{"formula": "Sb4O5Cl2", "sg": "P2_1/c", "xc": "r2SCAN+rVV10", "mean Bader basin volume (Sb) [Å³]": 20.1, "mean Bader basin volume (O) [Å³]": 14.6, "mean Bader basin volume (Cl) [Å³]": 29.8}
{"formula": "HfZr2Ni4Si4", "sg": "Immm", "xc": "r2SCAN meta-GGA", "interband ε2 (0.5 eV)": 53, "interband ε2 (0.75 eV)": 34, "interband ε2 (1 eV)": 30, "interband ε2 (1.25 eV)": 29, "interband ε2 (1.5 eV)": 28, "interband ε2 (2 eV)": 20}
{"formula": "trigonal MgCl2 (0001) on a rhombohedral AgScO2 (01-12) substrate", "xc": "r2SCAN+rVV10", "work of separation [J/m²]": 0.306, "shortest distance across [Å]": 3.07, "interface dipole [eV]": -0.392}
{"formula": "TaCo2Zn", "sg": "Fm-3m", "xc": "r2SCAN meta-GGA", "unscreened plasma energy of free electrons [eV]": 3.73, "lowest plasmon [eV]": 16.66, "sunlight absorbed by an opaque piece [%]": 48, "daylight through a 10 nm film [%]": 17, "mean interband ε2 from 800 to 2500 nm": 17}
{"formula": "Cu3Co3Te2O12", "sg": "I2_13", "xc": "r2SCAN+U", "other spins edge below the valence band top [eV]": 0.01, "other spins edge above the conduction band bottom [eV]": 0.01}
{"formula": "Sc8C3O4N", "sg": "R-3m", "xc": "r2SCAN meta-GGA", "permittivity at 633 nm (ε1)": 7.8, "permittivity at 633 nm (ε2)": 3.2}
{"formula": "Y2SeO5", "sg": "Aem2", "case": "on the lattice of Bi2SeO5", "xc": "rVV10", "lowest optical phonon at the zone centre (negative if imaginary) [cm⁻¹]": -83.83}
{"formula": "BaYCuCoO5", "sg": "P4mm", "xc": "r2SCAN+U", "distance to the next valence band of its spin [eV]": 0.81}
{"formula": "La12Fe5C15", "sg": "P-62m", "xc": "r2SCAN meta-GGA", "states at the Fermi level [per eV per atom]": 0.21}
{"formula": "Hg3BeS4", "sg": "I-42m", "xc": "r2SCAN meta-GGA", "vibrational free energy (50 K) [meV/atom]": 36, "vibrational free energy (100 K) [meV/atom]": 29, "vibrational free energy (200 K) [meV/atom]": 5, "vibrational free energy (298 K) [meV/atom]": -28, "vibrational free energy (600 K) [meV/atom]": -172, "vibrational free energy (1000 K) [meV/atom]": -421}
{"formula": "P63mc CdSe(10-10) on P42/nmc ZrO2(101), fit 3", "xc": "r2SCAN+rVV10 with HSE06 band edges", "valence offset (film less substrate) [eV]": 2.53, "conduction offset (film less substrate) [eV]": -1.71}
{"formula": "SiPd2", "sg": "I4/mmm", "case": "+3.38% shear strain between [100] and [001]", "xc": "HSE06 hybrid DFT", "remark": "doubtful", "mean Fermi velocity [10⁵ m/s]": 10.16}